Computed values

- RbBF4 in Pnma, (100) surface, ending in F (out of 3 F) over B, 2 F (out of 3 F) and F: DFT (r2SCAN) E_surf 0.24 J/m²